DFT results

Formula, Space group, Theory, Result
monoclinic C4H6CaN6O8P2, "P21/c, monoclinic", r²SCAN+rVV10, "occupation n_2p per N atom 4.1; nitrogen 2p band centre (filled states only, valence band top at zero) -4.97 eV; occupation n_1s per H atom 0.5; hydrogen 1s band centre (filled states only, valence band top at zero) -7.11 eV"
orthorhombic TiAuGaAl, "Pmmm, orthorhombic", r²SCAN, occupation n_4p per Ga atom 2.4; centre of gravity of the occupied Ga 4p states with respect to the Fermi energy -3.86 eV; occupation n_3p per Al atom 2.3; centre of gravity of the occupied Al 3p states with respect to the Fermi energy -4.16 eV
orthorhombic IrIn6Bi2, "Amm2, orthorhombic", r²SCAN+rVV10, occupation n_5d per Ir atom 8.1; centre of gravity of the occupied Ir 5d states with respect to the Fermi energy -2.80 eV; occupation n_5s per In atom 1.2; centre of gravity of the occupied In 5s states with respect to the Fermi energy -5.26 eV; occupation n_5p per In atom 1.8; occupation n_6s per Bi atom 1.7
hexagonal AgAu3, "P63/mmc, hexagonal", r²SCAN, occupation n_4d per Ag atom 9.9; centre of gravity of the occupied Ag 4d states with respect to the Fermi energy -4.53 eV; occupation n_5d per Au atom 9.8; centre of gravity of the occupied Au 5d states with respect to the Fermi energy -4.28 eV
Li3AuO2, P42/mnm, r²SCAN, "occupation n_5d per Au atom 9.4; gold 5d band centre (filled states only, valence band top at zero) -2.77 eV; occupation n_2p per O atom 5.3; oxygen 2p band centre (filled states only, valence band top at zero) -2.33 eV"
trigonal TlAgMgCl6, "P-31c, trigonal", r²SCAN+rVV10, "occupation n_6s per Tl atom 1.1; thallium 6s band centre (filled states only, valence band top at zero) -6.67 eV; occupation n_6p per Tl atom 1.3; occupation n_4d per Ag atom 9.9; silver 4d band centre (filled states only, valence band top at zero) -1.51 eV; occupation n_3p per Cl atom 5.5"
monoclinic chromium orthoniobate, "C2/m, monoclinic", r²SCAN+U, "occupation n_3d per Cr atom 4.0; chromium 3d band centre (filled states only, valence band top at zero) -2.40 eV; occupation n_4d per Nb atom 2.5; niobium 4d band centre (filled states only, valence band top at zero) -4.73 eV; occupation n_2p per O atom 4.9; oxygen 2p band centre (filled states only, valence band top at zero) -3.65 eV"
monoclinic La6IrP2Se3, "C2/m, monoclinic", r²SCAN+rVV10, occupation n_3p per P atom 3.8; centre of gravity of the occupied P 3p states with respect to the Fermi energy -2.53 eV; occupation n_4p per Se atom 4.5; centre of gravity of the occupied Se 4p states with respect to the Fermi energy -3.96 eV
orthorhombic UO2Br, "Cmcm, orthorhombic", r²SCAN+rVV10, "occupation n_6d per U atom 1.6; uranium 6d band centre (filled states only, valence band top at zero) -4.49 eV; occupation n_5f per U atom 2.6; uranium 5f band centre (filled states only, valence band top at zero) -2.03 eV; occupation n_2p per O atom 4.5; oxygen 2p band centre (filled states only, valence band top at zero) -3.92 eV"
TiGe2O6, C2/c, r²SCAN, "occupation n_2p per O atom 5.0; oxygen 2p band centre (filled states only, valence band top at zero) -2.13 eV"
Ba4Nd2Cu2O9, P-4n2, r²SCAN+U, "occupation n_2p per O atom 5.2; oxygen 2p band centre (filled states only, valence band top at zero) -1.73 eV"
CaIn2Bi5, I4/mmm, r²SCAN+rVV10, occupation n_5s per In atom 1.5; centre of gravity of the occupied In 5s states with respect to the Fermi energy -4.47 eV; occupation n_5p per In atom 1.7; occupation n_6s per Bi atom 1.9; centre of gravity of the occupied Bi 6s states with respect to the Fermi energy -10.83 eV; occupation n_6p per Bi atom 3.3
La2Rh4GaGe3, P-4m2, r²SCAN, occupation n_5d per La atom 2.0; centre of gravity of the occupied La 5d states with respect to the Fermi energy -2.71 eV; occupation n_4f per La atom 0.2; centre of gravity of the occupied La 4f states with respect to the Fermi energy -1.90 eV; occupation n_4d per Rh atom 8.4; centre of gravity of the occupied Rh 4d states with respect to the Fermi energy -2.75 eV
La2RuPd3As4, P-4m2, r²SCAN, occupation n_4d per Pd atom 9.2; centre of gravity of the occupied Pd 4d states with respect to the Fermi energy -3.86 eV; occupation n_4s per As atom 1.6; centre of gravity of the occupied As 4s states with respect to the Fermi energy -11.63 eV; occupation n_4p per As atom 3.5; centre of gravity of the occupied As 4p states with respect to the Fermi energy -4.04 eV
Pt6Zn3Ga, P21/m, r²SCAN, occupation n_5d per Pt atom 9.2; centre of gravity of the occupied Pt 5d states with respect to the Fermi energy -3.35 eV; occupation n_3d per Zn atom 10; centre of gravity of the occupied Zn 3d states with respect to the Fermi energy -7.33 eV; occupation n_4s per Ga atom 1.2; centre of gravity of the occupied Ga 4s states with respect to the Fermi energy -7.47 eV
hexagonal Nb5Si3N, "P63/mcm, hexagonal", r²SCAN, occupation n_4d per Nb atom 4.2; centre of gravity of the occupied Nb 4d states with respect to the Fermi energy -3.11 eV; occupation n_3p per Si atom 2.8; centre of gravity of the occupied Si 3p states with respect to the Fermi energy -3.81 eV; occupation n_2p per N atom 4.0; centre of gravity of the occupied N 2p states with respect to the Fermi energy -5.84 eV